Computed values

Q: What does r2SCAN+rVV10 give for Rb$_3$TlCe$_2$Se$_6$ (C2/m)?
A: The volume is 32.6 Å³ per atom.

Task: estimate the BLYP result for SrYPt$_2$ (Amm2).
Answer: volume 25.8 Å³ per atom

Q: What does r²SCAN give for Ba3CaNp2O9 (C2/m)?
A: The volume is 16.6 Å³ per atom.

Task: estimate the r²SCAN result for Mg3SeS2 (P-3m1).
Answer: volume 18.6 Å³ per atom

Q: What does LDA give for NiCu$_3$Ag$_2$ (P-3m1)?
A: The volume is 12.7 Å³ per atom.

Task: estimate the r2SCAN+rVV10 result for In$_5$As$_3$P$_2$ (C2).
Answer: volume 27.0 Å³ per atom

Q: What does r²SCAN give for LaY2BiTa2O12 (C2/c)?
A: The volume is 13.1 Å³ per atom.

Task: estimate the PBEsol result for Ag2TiWO6 (R3).
Answer: volume 12.6 Å³ per atom